A Mg-on-In substitution (MgIn) in BiInSe3 [R3m] was studied in r²SCAN+rVV10 with HSE06 band edges, where its transition level above valence band (0/-1) equals 0.01 eV and its transition level below conduction band (0/-1) equals 1.21 eV.
Within r²SCAN with HSE06 band edges, a C-on-O substitution (CO) in matlockite-type neodymium oxychloride (remark: further charges may be stable; 4f levels left out) is found to have a transition level above valence band (+1/0) of 3.38 eV, a transition level below conduction band (+1/0) of 2.69 eV, a transition level above valence band (0/-1) of 3.45 eV, a transition level below conduction band (0/-1) of 2.62 eV, a transition level above valence band (-1/-2) of 3.99 eV and a transition level below conduction band (-1/-2) of 2.07 eV.
Interstitial H in Ag2MgSnS4 [I-4] was studied in r²SCAN with HSE06 band edges (remark: further charges may be stable), where its transition level above valence band (+1/-1) equals 1.53 eV and its transition level below conduction band (+1/-1) equals 0.39 eV.
Within DFT-HSE06, a Mn-on-Be substitution (MnBe) in Be2N3P [Cmc21] is found to have a transition level above valence band (+2/+1) of 0.41 eV, a transition level below conduction band (+2/+1) of 5.92 eV, a transition level above valence band (+1/0) of 1.86 eV, a transition level below conduction band (+1/0) of 4.47 eV, a transition level above valence band (0/-1) of 5.48 eV and a transition level below conduction band (0/-1) of 0.85 eV.
A Mg-on-Ga substitution (MgGa) in As4Ga4HgSe [R3m] (Wyckoff site 3a, x = 0, y = 0, z = 0.19) was studied in r²SCAN+rVV10 with HSE06 band edges, where its transition level above valence band (0/-1) equals 0.02 eV and its transition level below conduction band (0/-1) equals 0.96 eV.
F on Te's site in CdZn4Te4S [Imm2] (site 4d at 0 0.3 0.3) was studied in r²SCAN+rVV10 with HSE06 band edges, where its transition level above valence band (+1/-1) equals 1.29 eV and its transition level below conduction band (+1/-1) equals 0.73 eV.
A F-on-S substitution (FS) in Bi2OS2 [P4/nmm] (Wyck. 2c, x/a = 0.25, y/b = 0.25, z/c = 0.81) was studied in DFT-HSE06 (remark: further charges may be stable), where its transition level above valence band (+1/0) equals 1.28 eV and its transition level below conduction band (+1/0) equals 0.00 eV.
An O interstitial (O_i) in zinc(II) oxide was studied in r²SCAN with HSE06 band edges (remark: further charges may be stable), where its transition level above valence band (0/-2) equals 2.47 eV and its transition level below conduction band (0/-2) equals 0.05 eV.
Within DD-RSH-CAM, a F interstitial (F_i) in B-tantalum(V) oxide is found to have a transition level above valence band (+3/+2) of 1.70 eV, a transition level below conduction band (+3/+2) of 4.01 eV, a transition level above valence band (+2/+1) of 2.67 eV, a transition level below conduction band (+2/+1) of 3.04 eV, a transition level above valence band (+1/-1) of 2.72 eV and a transition level below conduction band (+1/-1) of 2.99 eV.
Within DFT-HSE06, an As monovacancy (VAs) in arsenic(III) selenide [P-1] (atomic position 2i: 0.06, 0.13, 0.16) (remark: further charges may be stable; From another starting structure this defect rearranged the whole cell, so a lower form exists, its energies are upper limits, and its levels may be wrong) is found to have a transition level above valence band (+1/-1) of 0.66 eV, a transition level below conduction band (+1/-1) of 1.24 eV, a transition level above valence band (-1/-3) of 1.86 eV and a transition level below conduction band (-1/-3) of 0.04 eV.
An As-on-S substitution (AsS) in CsCuS4 [P212121] (Wyckoff site 4a, x = 0.15, y = 0.36, z = 0.85) was studied in DFT-HSE06, where its transition level above valence band (+1/0) equals 0.53 eV, its transition level below conduction band (+1/0) equals 2.32 eV, its transition level above valence band (0/-1) equals 1.46 eV and its transition level below conduction band (0/-1) equals 1.39 eV.
Within DFT-HSE06, a Cr-on-Si substitution (CrSi) in barium disilicate [C2/c] (8f (0.07, 0.11, 0.77)) is found to have a transition level above valence band (+2/+1) of 0.14 eV, a transition level below conduction band (+2/+1) of 6.43 eV, a transition level above valence band (+1/0) of 1.63 eV, a transition level below conduction band (+1/0) of 4.95 eV, a transition level above valence band (0/-1) of 4.07 eV and a transition level below conduction band (0/-1) of 2.50 eV.
Within DFT-HSE06, interstitial H in stibioclaudetite (SbAsO3) [P21/c] is found to have a transition level above valence band (+1/-1) of 3.18 eV and a transition level below conduction band (+1/-1) of 1.32 eV.
Within DD-RSH-CAM, a H interstitial (H_i) in BaMgO2 [P4/nmm] is found to have a transition level above valence band (+1/-1) of 4.26 eV and a transition level below conduction band (+1/-1) of 1.40 eV.
Within r²SCAN with HSE06 band edges, a N interstitial (N_i) in N6OP4 [Pnnm] is found to have a transition level above valence band (+1/0) of 1.56 eV, a transition level below conduction band (+1/0) of 4.46 eV, a transition level above valence band (0/-1) of 3.15 eV and a transition level below conduction band (0/-1) of 2.87 eV.
Sm on Th's site in ThOSe [P4/nmm] was studied in DFT-HSE06 (remark: 4f levels left out), where its transition level above valence band (0/-1) equals 0.01 eV and its transition level below conduction band (0/-1) equals 1.60 eV.
Within r²SCAN with HSE06 band edges, a P monovacancy (VP) in Al2Ca5P6 [Pbam] (Wyckoff position 4h (0.01, 0.41, 0.5)) (remark: further charges may be stable) is found to have a transition level above valence band (+1/0) of 0.66 eV, a transition level below conduction band (+1/0) of 0.53 eV, a transition level above valence band (0/-1) of 1.02 eV and a transition level below conduction band (0/-1) of 0.17 eV.
Ru on Mo's site in 2H-MoS2 [P63/mmc] was studied in DFT-HSE06, where its transition level above valence band (+1/0) equals 0.37 eV, its transition level below conduction band (+1/0) equals 1.09 eV, its transition level above valence band (0/-1) equals 1.26 eV and its transition level below conduction band (0/-1) equals 0.20 eV.
Within DFT-HSE06, a Br-on-S antisite defect (BrS) in Br2LaS2Sb [P21/c] (atomic position 4e: 0.16, 0.07, 0.81) is found to have a transition level above valence band (+1/0) of 2.26 eV and a transition level below conduction band (+1/0) of 0.72 eV.
Within DFT-HSE06, a H monovacancy (VH) in Ba2HO3Y [P4/nmm] is found to have a transition level above valence band (+1/0) of 3.24 eV, a transition level below conduction band (+1/0) of 1.34 eV, a transition level above valence band (0/-1) of 3.91 eV and a transition level below conduction band (0/-1) of 0.67 eV.
Within DFT-HSE06, an Al monovacancy (VAl) in ordered AlSb0.5As0.5 [P-4m2] (remark: further charges may be stable) is found to have a transition level above valence band (+1/0) of 0.35 eV, a transition level below conduction band (+1/0) of 1.03 eV, a transition level above valence band (0/-1) of 0.44 eV, a transition level below conduction band (0/-1) of 0.94 eV, a transition level above valence band (-1/-2) of 1.07 eV and a transition level below conduction band (-1/-2) of 0.31 eV.
Within DFT-HSE06, a pair made of a Si-on-N antisite defect and a Mg-on-Si substitution (SiN–MgSi) in beta-silicon nitride is found to have a transition level above valence band (+3/+1) of 1.98 eV, a transition level below conduction band (+3/+1) of 3.79 eV, a transition level above valence band (+1/0) of 3.03 eV, a transition level below conduction band (+1/0) of 2.74 eV, a transition level above valence band (0/-1) of 3.62 eV and a transition level below conduction band (0/-1) of 2.15 eV.
Sr on Hf's site next to Ta on Hf's site in monoclinic HfO2 [P21/c] was studied in DFT-HSE06, where its transition level above valence band (0/-1) equals 0.92 eV and its transition level above valence band (-1/-2) equals 5.00 eV.
Within r²SCAN with HSE06 band edges, an As interstitial (As_i) in chalcopyrite zinc germanium arsenide [I-42d] is found to have a transition level above valence band (+1/0) of 0.50 eV, a transition level below conduction band (+1/0) of 0.53 eV, a transition level above valence band (0/-1) of 0.70 eV and a transition level below conduction band (0/-1) of 0.34 eV.
Within DFT-HSE06, a W monovacancy (VW) in N4WZn3 [Pmn21] (remark: further charges may be stable) is found to have a transition level above valence band (+4/+2) of 0.44 eV, a transition level below conduction band (+4/+2) of 3.41 eV, a transition level above valence band (+2/0) of 1.78 eV, a transition level below conduction band (+2/0) of 2.07 eV, a transition level above valence band (0/-1) of 2.68 eV and a transition level below conduction band (0/-1) of 1.17 eV.
A F monovacancy (VF) in F4MoO2Rb2 [Ama2] (Wyck. 8c, x/a = 0.07, y/b = 0.38, z/c = 0.74) was studied in r²SCAN with HSE06 band edges, where its transition level above valence band (+1/0) equals 4.17 eV and its transition level below conduction band (+1/0) equals 0.94 eV.
Within PBE0, a pair made of a W-on-Hf substitution and a Mg-on-Hf substitution (WHf–MgHf) in ordered Hf0.5Zr0.5O2 [Pc] (ordered alloy) (remark: some electrons of Mg_Hf–W_Hf(-5) may be the host's own; Mg_Hf–W_Hf(-5) may not be converged) is found to have a transition level above valence band (-3/-5) of 5.68 eV.
Within DFT-HSE06, a F-on-O substitution (FO) in GeHg2O4 [Fddd] is found to have a transition level above valence band (+1/0) of 2.24 eV and a transition level below conduction band (+1/0) of 0.04 eV.
An Ag monovacancy (VAg) in AgGaP2Se6 [P-31c] was studied in r²SCAN+rVV10 with HSE06 band edges (remark: further charges may be stable), where its transition level above valence band (0/-1) equals 0.50 eV and its transition level below conduction band (0/-1) equals 0.86 eV.
Te on Cd's site in wurtzite CdTe [P63mc] was studied in DFT-HSE06 (remark: further charges may be stable), where its transition level above valence band (+2/+1) equals 0.16 eV, its transition level below conduction band (+2/+1) equals 1.45 eV, its transition level above valence band (+1/0) equals 0.41 eV, its transition level below conduction band (+1/0) equals 1.20 eV, its transition level above valence band (0/-2) equals 1.50 eV and its transition level below conduction band (0/-2) equals 0.11 eV.
A Sm-on-Sr substitution (SmSr) in AlP3Sr3 [Cmce] (8f (0, 0.17, 0.15)) was studied in r²SCAN+rVV10 with HSE06 band edges (remark: 4f levels left out), where its transition level above valence band (+1/0) equals 1.76 eV and its transition level below conduction band (+1/0) equals 0.03 eV.
A Si-on-C substitution (SiC) in rhombohedral boron carbide (Wyckoff site 3a, x = 0, y = 0, z = 0) was studied in r²SCAN with HSE06 band edges (remark: further charges may be stable), where its transition level above valence band (+1/0) equals 0.90 eV and its transition level below conduction band (+1/0) equals 1.63 eV.